CsIn$_2$PuI$_6$ (No. 1) by r2SCAN+rVV10 => E above hull 64 meV per atom, atomisation energy per atom 2.94 eV per atom, volumetric mass density 4.86 g/cc, spin-orbit-corrected formation energy per atom -1.059 eV per atom